DFT results

YScN<sub>2</sub> [P4/mmm, #123] | r2SCAN + SOC (remark: The undoped crystal's own electrons and holes change the coefficient by 10 μV/K or more up to 10¹⁹ per cm³ at 600 K and up to 10¹⁹ at 900 K, and the second set's often at heavier doping and lower temperature too. Those values, of which some even have their sign reversed, hang on the gap, and on giving electrons and holes the same relaxation time. r2SCAN usually makes a gap too narrow. HSE06 gives these bands a gap of 0.97 eV) | undoped electrical conductivity over relaxation time at 300 K 0.00098 ×10¹⁸ per Ω m s | undoped electrical conductivity over relaxation time at 600 K 0.16 ×10¹⁸ per Ω m s | undoped electrical conductivity over relaxation time at 900 K 1.1 ×10¹⁸ per Ω m s
La<sub>2</sub>Si<sub>2</sub>O<sub>7</sub> [P1, #1], O<sub>i</sub> center | HSE06 | (+1/+2) charge transition level above the VBM 0.75 eV | (+1/+2) charge transition level below the CBM 5.41 eV | (0/+1) charge transition level above the VBM 0.77 eV | (0/+1) charge transition level below the CBM 5.39 eV | (-2/0) charge transition level above the VBM 2.96 eV | (-2/0) charge transition level below the CBM 3.20 eV
Ti2IrPdCu2Ga2 [P-4m2] | r2SCAN | electron occupation of the 3d subshell per titanium atom 2.9 | occupied Ti 3d band centre relative to E<sub>F</sub> -2.29 eV | electron occupation of the 5d subshell per iridium atom 8.0 | occupied Ir 5d band centre relative to E<sub>F</sub> -3.35 eV | electron occupation of the 4d subshell per palladium atom 9.2 | occupied Pd 4d band centre relative to E<sub>F</sub> -4.01 eV
PrOs<sub>2</sub>B<sub>2</sub> [Fddd, #70] | r2SCAN | average Pr vibrational frequency ω<sub>av</sub> 110 1/cm | average Os vibrational frequency ω<sub>av</sub> 148 1/cm | average B vibrational frequency ω<sub>av</sub> 543 1/cm
ScHf<sub>3</sub>Ge<sub>4</sub> [Pm, #6] | r2SCAN | modulus of rigidity (G) 61.3 GPa | Young's modulus E 158 GPa | Poisson ratio (ν) 0.29 | mass density 9.86 g/cc | hydrostatic bulk modulus 125 GPa | universal anisotropy 1.4
CaPa(PO<sub>4</sub>)<sub>2</sub> [P-1, #2] | r2SCAN | electron occupation of the 2p subshell per oxygen atom 5.0 | occupied O 2p band centre relative to the VBM -5.67 eV
Nb6CN2 [P-31m] | r2SCAN | heat of formation -0.92 eV atom⁻¹
HfSn2O6 [P42/mnm] | HSE06 | calculated E<sub>g</sub> 4.15 eV
Ti<sub>4</sub>MoBi [C2/m, #12] | r2SCAN | electron occupation of the 3d subshell per titanium atom 2.9 | occupied Ti 3d band centre relative to E<sub>F</sub> -1.28 eV | electron occupation of the 4d subshell per molybdenum atom 5.5 | occupied Mo 4d band centre relative to E<sub>F</sub> -1.81 eV | electron occupation of the 6s subshell per bismuth atom 1.6 | occupied Bi 6s band centre relative to E<sub>F</sub> -12.07 eV
GdSbO<sub>2</sub>Br<sub>2</sub> [P4mm, #99] | r2SCAN+rVV10 | single-layer thickness (outermost atoms, center to center) 5.60 Å | lattice strain on going from bulk to free-standing monolayer -0.6 % | interlayer spacing in the crystal 7.95 Å | nearest atom-pair distance across the interlayer gap 3.66 Å
Y<sub>4</sub>CuSe<sub>2</sub>S [P2/m, #10] | r2SCAN | V<sub>zz</sub>(Cu) -4.24 ×10²¹ V/m² | EFG asymmetry (Cu) 0.93 | size of the Cu NMR quadrupolar coupling C<sub>Q</sub> 22.6 MHz | highest NQR transition frequency for Cu 12.8 MHz | V<sub>zz</sub>(S) -1.13 ×10²¹ V/m² | EFG asymmetry (S) 0.78
Ba<sub>2</sub>RuPdZn [Imm2, #44] | MACE-MPA-0 (machine-learned potential) | G<sub>VRH</sub> 16.81 GPa | E<sub>Hill</sub> 44.69 GPa | Poisson's ratio (Voigt–Reuss–Hill average) 0.330 | longitudinal wave velocity of the polycrystalline aggregate 3.079 km/s | speed of sound (shear waves, polycrystal) 1.552 km/s | Debye characteristic temperature from elastic data 174.8 K
a-Al<sub>0.54</sub>Mg<sub>0.24</sub>Si<sub>0.17</sub>B<sub>0.05</sub>O<sub>1.47</sub> | r2SCAN+rVV10 (remark: a learned potential made the glass; this method failed its lab check; its conductivities tend to be low) | harmonic (Allen-Feldman) thermal conductivity at 600 K 1.52 W/mK
Rb<sub>2</sub>WO<sub>3</sub>(TeO<sub>3</sub>) [R3m, #160] | r2SCAN | volume per atom 16.1 Å^3/atom
Rb<sub>2</sub>BaPt<sub>2</sub>(CN)<sub>8</sub> [P4/mmm, #123] | r2SCAN | mass density 3.53 g/cc | formation energy with respect to competing phases 41 meV/atom | cohesive energy (E<sub>coh</sub>) 5.71 eV atom⁻¹
YVO<sub>3</sub> [Imma, #74] | r2SCAN+U | pressure coefficient of the band gap dE_g/dP 4.3 meV/GPa | calculated volumetric deformation potential of the energy gap -0.78 eV | calculated V(∂E<sub>g</sub>^dir/∂V) -0.04 eV | d ln M/d ln V 0.25 | hydrostatic bulk modulus 180 GPa